## HoPt4 in I4/m
r²SCAN results
D_calc: 18.51 g/cm3
DOS at E_F: 0.571 per eV per atom

## Pt2Ge in I4/mmm
r²SCAN results
D_calc: 15.42 g/cm3
decomposition energy (negative if stable): -33 meV per atom
E_coh: 5.51 eV per atom
DOS at E_F: 0.25 per eV per atom